orthorhombic ordered Na$_{0.5}$Li$_{0.5}$Br [Pmn2$_{1}$] by r2SCAN meta-GGA → formation energy per atom -1.73 eV per atom
Rb2AlBO4 [F-43m] by r2SCAN meta-GGA → formation energy per atom -2.52 eV per atom